Simulation summary

orthorhombic NiRhF7 (C2221) / r2SCAN+U / unit cell volume (Z = 4) 437.4 Å³
Sc2HfCoB4 (C2/m) / DFT-PBE / unit cell volume (32 atoms) 407.0 Å³ / volume per atom 12.72 Å³
Mg2TiO4 (P-3m1) / DFT-PBEsol / unit cell volume (14 atoms) 158.1 Å³
CrB-type strontium monosilicide (Cmcm) / optB88-vdW / unit cell volume (8 atoms) 221.5 Å³ / volume per atom 27.69 Å³
monoclinic CdN6 (C2) / DFT-PBEsol / unit cell volume 406.4 Å³ / number of atoms in the cell 28 / volume per atom 14.51 Å³
orthorhombic Sr4NiPtCu2P4 (Imm2) / r2SCAN+SOC / unit cell volume 498.5 Å³ / number of formula units Z 2
Hf3ZrO (Pm-3m) / MACE-MPA-0 (machine-learned potential) / unit cell volume 90.18 Å³ / number of atoms in the cell 5 / volume per atom 18.04 Å³
monoclinic TlFeCr2O8 (C2/m) / r2SCAN+U / unit cell volume 373.2 Å³ / number of formula units Z 2
orthorhombic RuPt5 (Cmmm) / PET-OMat-S (machine-learned potential) / unit cell volume (Z = 2) 183.6 Å³ / volume per atom 15.30 Å³
monoclinic Cu4SnPbTe6 (Cm) / DFT-r2SCAN / unit cell volume (Z = 2) 701.7 Å³ / volume per atom 29.24 Å³
monoclinic LaAlSe2 (Cm) / AM05 / unit cell volume 385.3 Å³ / number of atoms in the cell 16
tetragonal CsRb3Te2Cl8Br4 (P-4m2) / DFT-r2SCAN / unit cell volume 591.4 Å³ / number of atoms in the cell 18
Mg4SSe3 (Pm) / SevenNet-0 (machine-learned potential) / unit cell volume 208.3 Å³ / number of formula units Z 1
trigonal RbNi2F6 (P-31m) / r2SCAN+rVV10 / unit cell volume (9 atoms) 138.2 Å³
triclinic Be2SnGePAs3 (P1) / DFT-HSE06 / unit cell volume 162.0 Å³ / number of formula units Z 1
rhombohedral CrAl2B6 (R-3m) / MACE-MPA-0 (machine-learned potential) / unit cell volume (hexagonal axes, Z = 3) 218.3 Å³ / volume per atom 8.087 Å³